{"compound": "Hf₂Ag₃F₁₄", "space_group": "P1̄, no. 2", "method": "DFT-r2SCAN", "theoretical direct band gap [eV]": 1.05, "bandgap calculated with spin–orbit coupling (SOC) [eV]": 0.98}
{"compound": "anti-Ruddlesden–Popper Bi₂Ca₄O", "system": "strained +1.5% in shear between [100] and [001]", "method": "DFT-r2SCAN", "static dielectric constant": 33.2}
{"compound": "(100) ZnRb₂H₄ surface", "space_group": "Pnma, no. 62", "system": "Rb-terminated, with H beneath", "method": "DFT-r2SCAN", "change in distance of the outermost Rb atoms from the slab midplane on relaxation [angstrom]": -0.18}
{"compound": "In₂Zn₂Rh₃", "space_group": "C2/m, no. 12", "method": "DFT-r2SCAN", "average volume per atom [Å^3/atom]": 16.0}
{"compound": "SrCaSe2", "space_group": "R-3m", "method": "r2SCAN+rVV10", "closest Ca–Se contact distance [angstrom]": 2.99, "closest Sr–Se contact distance [angstrom]": 3.09}
{"compound": "MgZnO2", "space_group": "P-4m2", "system": "+2% uniaxial strain along [001]", "method": "B3LYP", "theoretical band-gap energy [eV]": 4.07, "experiment": "Mg0.5Zn0.5O (alloy): band gap 4.5 eV (film, metastable solid solution)"}
{"compound": "Tl2RuCl2Br4", "space_group": "C2/m", "system": "-1.5% biaxial strain in the (010) plane", "method": "PBEsol+DMFT", "maximum dynamically screened moment of a d shell in the paramagnetic state [μ_B]": 1.695, "largest unscreened (instantaneous) d-shell local moment [μ_B]": 2.103}
{"compound": "GaBiO₃", "space_group": "Amm2, no. 38", "method": "DFT-r2SCAN", "theoretical direct band gap [eV]": 3.48}